DFT results

Crystal & Functional & Remark & Electron barrier [eV] & Hole barrier [eV] \\
\hline
LaOs2 on Si(110) & r2SCAN with HSE06 band edges & this method failed its lab check & 0.44 & 0.67 \\